Crystal; Space group; Functional; Theoretical electronic band gap [eV]
Ba2AlNbO6; Fm-3m, No. 225; HSE06; 4.49
Gd3Y5O12; P1; HSE06; 5.40
Ag2GeSeS2; Cc; HSE06; 1.34
LaAg3O4; Pm-3n; HSEsol; 0.00